DFT results

formula & symmetry & functional & remark & elastic constant C11 [GPa] & elastic constant C12 [GPa] & elastic constant C13 [GPa] & elastic constant C33 [GPa] & elastic constant C44 [GPa] \\
\hline
Mg4O8PbSi & P3m1 & DFT-PBEsol & doubtful: the cell is unstable against strain in DFT & 130.9 & 80.58 & 59.01 & 280.1 & 19.95 \\